Ti$_3$NbNi$_{12}$ [#123] / r²SCAN / ΔE$_{hull}$ 58 meV atom⁻¹ / E$_{coh}$ per atom 5.13 eV/atom / total DOS at the Fermi energy 0.69 per eV per atom / bare Sommerfeld coefficient 25.9 mJ/(mol K²) / calculated density 8.43 g/cm3